Nb5Rh4Pd (P4/mmm) / r²SCAN / ΔH_f -0.42 eV per atom
Na2SnTeO6 (R3), -1% uniaxial strain along [0001] / HSE06+BSE / electron–hole binding energy of the lowest direct excitonic state 0.858 eV / BSE refractive index at 589 nm 1.913
Ba8Fe7GaSi4O28 (P1) / r2SCAN+U / shear modulus μ 38 GPa / E-modulus 99 GPa
Y6MgSi2Se14 (P3) / r²SCAN / mean Bader charge on yttrium atoms 1.98 e / mean Bader charge on magnesium atoms 1.67 e / mean Bader charge on silicon atoms 2.25 e / mean Bader charge on selenium atoms -1.29 e
In7P3AsSb3 (R3m) / r²SCAN (remark: metallic, and in good metals electrons carry most of the heat; the lattice part leaves out scattering by electrons, so may be too high) / frequency of the lowest Γ-point optical mode (negative values denote imaginary frequencies) 23.16 cm^-1 / directionally averaged lattice thermal conductivity κ_L at room temperature 9.476 W/(m·K) / 300 K lattice thermal conductivity (LTC) transverse to the c axis 10.70 W/(m·K) / κ_L along the c axis at room temperature 7.037 W/(m·K) / average lattice thermal conductivity of the isotopically pure crystal at room temperature 9.511 W/(m·K)
AgAuSb (F-43m) / r²SCAN / electronic DOS at the Fermi energy 0.33 per eV per atom
MgZn2Sb2 (P-3m1) / r²SCAN / magnetization M 0.00 μB per atom
Ag2ZrIn (Fm-3m) / r²SCAN / CIELAB lightness 72 / redness (a*) -4 / CIELAB yellow-blue coordinate b* 0.00 / colour coordinate C* (CIELAB) 4
SiSeS (P21/c), interstitial B / the study of a defect (r2SCAN+rVV10, against HSE06's band edges) / E_form (mid-gap Fermi level, growth conditions favoring the defect) 2.27 eV / energy to form the interstitial from its elemental reservoir at a mid-gap Fermi level 2.09 eV
SrCu5Zn7 (Imm2) / r²SCAN / width of the photon-energy range with hyperbolic dispersion 0.00 eV / mean ε2 over 800–2500 nm (interband only, no Drude term) 59
YRu4Sn6 (I-42m) / r²SCAN / yttrium 4d occupation number per atom 1.9 / DOS-weighted average of E − E_F over occupied Y 4d states -2.18 eV / ruthenium 4d occupation number per atom 7.6 / DOS-weighted average of E − E_F over occupied Ru 4d states -1.89 eV / tin 5s occupation number per atom 1.4 / DOS-weighted average of E − E_F over occupied Sn 5s states -7.22 eV
YNiAs2 (P4/nmm) / r²SCAN / Y-site V_zz -1.88 ×10²¹ V/m² / electric field gradient asymmetry η at the yttrium nucleus 0.00 / Ni-site V_zz 2.55 ×10²¹ V/m² / electric field gradient asymmetry η at the nickel nucleus 0.00 / Ni quadrupolar coupling magnitude 9.99 MHz / highest NQR transition frequency for Ni 4.99 MHz
NiAl(110)/PbTe(110) interface / r2SCAN+rVV10 (remark: this method failed a lab check: work of separation) / interfacial work of separation 1.00 J m-2
Ag3In5 (P63/mcm) / r²SCAN / interband ε_2 at 0.5 eV 200 / interband ε_2 at 0.75 eV 105 / interband ε_2 at 1 eV 81 / interband ε_2 at 1.25 eV 47 / interband ε_2 at 1.5 eV 34 / interband ε_2 at 2 eV 17
Zr2Co2Ga (Immm) / r2SCAN + spin-orbit coupling / magnetization due to electron spin 0.23 T
chalcopyrite copper aluminum disulfide / r²SCAN / theoretical min. direct gap 2.28 eV [measured: band gap = 3.4 eV]
Nd3N2SeBr (Pnma) / HSE06 (remark: 4f levels left out) / theoretical bandgap energy 1.84 eV
niobium disulfide (R-3m) / r2SCAN+rVV10 / S quadrupolar coupling magnitude 2.63 MHz / highest NQR transition frequency for S 1.32 MHz
V2SnC MAX phase (P63/mmc) / r2SCAN+DMFT at 600 K with a fixed double counting / DMFT magnetic-ion character of the band-edge states (lesser of the two edge values, 0 if there is no gap or a broad band defines it) 0.00 %
Mg5Zn2 (C2/c) / r²SCAN / Zn 3d projected DOS at the Fermi level (states/eV per Zn atom) 0.004
Y2Pd3AlSi4 (P-4m2) / r²SCAN / abs. cross section per particle volume (small sphere in water, 400–700 nm) 15 μm²/μm³ / abs. cross section per particle volume (small sphere in water, 700–1350 nm) 7.2 μm²/μm³
LiTaO2 (P63/mmc) / r²SCAN / frequency ω of the strongest infrared-active mode 417 cm^-1 / maximum IR mode intensity 1285 km/mol / total infrared intensity 2226 km/mol / frequency of the highest polar LO mode 720 cm^-1